TaI3Br in P-1; r²SCAN+rVV10; formation energy per atom -0.66 eV atom⁻¹
CdMg2Bi2 in P-3m1; PET-MAD-S 1.6 (machine-learned potential); formation energy per atom -0.16 eV atom⁻¹
D019 Ni3Zr in P6_3/mmc; PBEsol; formation energy per atom -0.49 eV atom⁻¹
KSmS2 in R-3m; PBE; formation energy per atom -1.88 eV atom⁻¹
Ra2ZnSi in P6_3/mmc; PBEsol; formation energy per atom -0.21 eV atom⁻¹
PbScInS4 in Pnma; r²SCAN+rVV10; formation energy per atom -1.28 eV atom⁻¹
Cs3PdClF4 in P2/m; r²SCAN+rVV10; formation energy per atom -2.32 eV atom⁻¹
Li2GeF6 in P-31m; r²SCAN+rVV10; formation energy per atom -2.99 eV atom⁻¹
HfZr2N3 in I4/mmm; LDA; formation energy per atom -2.19 eV atom⁻¹
tungsten diarsenide in C2/m; PBE; formation energy per atom -0.06 eV atom⁻¹
VMo3C4 in R3m; r2SCAN; formation energy per atom -0.23 eV atom⁻¹
LiFe(SO4)F2 in P-1; r²SCAN+U; formation energy per atom -2.10 eV atom⁻¹